A film with its surfaces parallel to the (11-20) planes of TaTiSi2 (around 7 Å thick, {110} surface in the parent cubic setting, substitutional C on the outermost Si sites) was studied in r2SCAN+rVV10, where its DOS near E_F (about ±0.2 eV) equals 0.541 states/eV per atom.